Crystal & Symmetry & Functional & Total spin moment per formula unit [μB] \\
\hline
Li₂Mg₂BN₃ & P4̄m2 & DFT-r2SCAN & 0.00 \\